Simulation summary

rMS-RPBEl gives tetragonal Pt2Si (diplatinum silicide) (space group I4/mmm) a unit-cell volume (Z = 2) of 91.92 Å³.

MACE-MPA-0 (machine-learned potential) predicts that SrCaRu2O6 (space group I-42m) has a cell volume V of 243.9 Å³ and a number of formula units Z of 2.

optPBE-vdW predicts that CoMoAs2 (space group P63/mmc) has a volume of the unit cell (Z = 2) of 123.0 Å³.

DFT-r2SCAN predicts that cubic La3AsTe3 (space group P213) has a unit cell volume (28 atoms) of 877.8 Å³.

r2SCAN-L gives orthorhombic Ag5SbS4 (space group Cmc21) a volume of the conventional unit cell of 861.6 Å³, a number of atoms in the cell of 40 and a volume per atom of 21.54 Å³.

PBE+D3(BJ) gives tetragonal Cu2CdSiSe4 (space group I-4) a cell volume V (Z = 2) of 359.7 Å³.

PET-MAD-S 1.6 (machine-learned potential) gives tetragonal TiTaRu2 (space group P4/mmm) a unit cell volume of 61.02 Å³ and a number of formula units Z of 1.

r2SCAN+U predicts that trigonal CsCrF3 (space group P3121) has a unit cell volume of 248.4 Å³, a number of formula units Z of 3 and a volume per atom of 16.56 Å³.